{"formula": "Hf2IrPt5", "sg": "Pbam", "xc": "DFT (r2SCAN)", "plasma frequency [eV]": 3.23, "rms Fermi velocity [×10⁵ m/s]": 3.96, "resistivity times mean free path [×10⁻¹⁶ Ω m²]": 22.3, "lowest plasma frequency [eV]": 2.99, "highest plasma frequency [eV]": 3.52, "resistivity times mean free path along best axis [×10⁻¹⁶ Ω m²]": 18.2}
{"formula": "tetragonal AgHg2GaTe4", "sg": "I-42m, tetragonal", "xc": "r2SCAN+rVV10", "distance to the next valence band [eV]": 0.00}
{"formula": "monoclinic K2TlNpCl6", "sg": "P2_1/c, monoclinic", "case": "237Np Mössbauer spectrum", "xc": "DFT (r2SCAN)", "isomer shift against NpAl2 (Np) [mm/s]": 29}
{"formula": "P4/mmm MnPt(110) on Pnma InSbS3(001)", "xc": "r2SCAN+rVV10", "remark": "this method failed a lab check: work of separation", "work of separation [J/m²]": 1.60}
{"formula": "tetragonal LaRu2Si2B", "sg": "P4/mmm, tetragonal", "xc": "DFT-PBEsol", "energy of formation [eV per atom]": -0.70}
{"formula": "orthorhombic BeCu2ZrS4", "sg": "Fmm2, orthorhombic", "xc": "hybrid DFT (HSE06)", "lattice constant a [Å]": 7.582, "lattice constant b [Å]": 7.580, "lattice constant c [Å]": 10.34, "density [g/cm³]": 3.975, "mean distance to the nearest neighbour [Å]": 2.209}
{"formula": "monoclinic AuAsO4", "sg": "C2/c, monoclinic", "case": "chlorine-on-oxygen substitution (Cl_O), site 8f at 0.02 0.23 0.07, in equilibrium with the phases into which the crystal would decompose", "xc": "r2SCAN with HSE06 band edges", "remark": "further charges may be stable", "formation energy with Fermi level in mid gap [eV]": 2.21}
{"formula": "yttrium scandate (001)/potassium tantalate (110) junction", "xc": "r2SCAN+rVV10", "work of separation [J/m²]": 2.91, "shortest distance across [Å]": 1.99, "interface dipole [eV]": -0.36}
{"formula": "Y5ScN6", "sg": "C2/m", "xc": "r2SCAN + SOC", "remark": "The undoped crystal's own electrons and holes change the coefficient by 10 μV/K or more up to 10¹⁸ per cm³ at 600 K and up to 10¹⁹ at 900 K, and the second set's often at heavier doping and lower temperature too. Those values, of which some even have their sign reversed, hang on the gap, and on giving electrons and holes the same relaxation time. r2SCAN usually makes a gap too narrow. HSE06 gives these bands a gap of 1.05 eV", "undoped conductivity over relaxation time (300 K) [×10¹⁸ per Ω m s]": 0.00011, "undoped conductivity over relaxation time (600 K) [×10¹⁸ per Ω m s]": 0.055, "undoped conductivity over relaxation time (900 K) [×10¹⁸ per Ω m s]": 0.57}
{"formula": "tetragonal TaSi5C6", "sg": "P-4m2, tetragonal", "xc": "DFT-PBEsol", "density of states within about 0.4 eV of the Fermi level [states/eV per atom]": 0.193, "shear modulus (Hill average) [GPa]": 122.5, "Young's modulus (Hill average) [GPa]": 309.1, "elastic constant C11 [GPa]": 453.0, "elastic constant C12 [GPa]": 40.91, "elastic constant C13 [GPa]": 148.2}
{"formula": "IrCo3Ag3Cu", "sg": "P-4m2", "xc": "DFT (LDA)", "density of states within about 0.4 eV of the Fermi level [states/eV per atom]": 1.100, "spin polarisation near the Fermi level [%]": -58.23, "largest spin moment on one atom [μB]": 1.710}
{"formula": "orthorhombic MnSn2SbO8", "sg": "Cmmm, orthorhombic", "case": "neutral antimony-on-tin antisite (Sb_Sn), 24-atom cell, from the pure elements", "xc": "BLYP", "remark": "doubtful: it includes the strain energy of another functional's geometry", "defect formation energy [eV]": 1.85}
{"formula": "orthorhombic CuZrTiS4", "sg": "Imma, orthorhombic", "xc": "DFT-PBEsol", "volume [Å³ per atom]": 18.3}
{"formula": "RhBiP", "sg": "P21/c", "xc": "hybrid DFT (HSE06)", "calculated band gap [eV]": 0.06}
{"formula": "monoclinic hafnium oxide", "sg": "P2_1/c, monoclinic", "case": "calcium–titanium defect pair (Ca_Hf–Ti_Hf)", "xc": "hybrid DFT (HSE06)", "remark": "the host may rearrange around Ca_Hf–Ti_Hf(+1); the host may rearrange around Ca_Hf–Ti_Hf(0)", "transition level above valence band (+1/0) [eV]": 0.39, "transition level below conduction band (+1/0) [eV]": 5.29}
{"formula": "rhombohedral InGa4PAs4", "sg": "R3m, rhombohedral", "case": "+1.5% biaxial strain in the (0001) plane", "xc": "DFT-PBEsol", "lowest optical phonon at the zone centre (negative if imaginary) [cm⁻¹]": 37.59}